compound, space group, functional, result
Ca2Mg3Ir2, C2/m, r²SCAN, N(E_F) including spin-orbit coupling 0.41 per eV per atom; E_coh (SOC) 3.50 eV atom⁻¹
C10H4F2, P21/c, HSE06, calculated VBM–CBM gap 3.68 eV